{"compound": "Ca3Sn", "space_group": "#194", "method": "DFT-r2SCAN", "ρλ figure of merit along the worst transport axis [×10⁻¹⁶ Ω m²]": 57.9}
{"compound": "YIr2Al4", "space_group": "Pnma", "method": "DFT-r2SCAN", "ρλ figure of merit along the worst transport axis [×10⁻¹⁶ Ω m²]": 31.0}